Calculated properties

compound, space group, theory, result
ZnGa2TiN4, I-42m, r2SCAN+rVV10, total spin moment 0.00 μB per formula unit
KHSO4, P212121, r2SCAN, net moment 0.00 μB/formula unit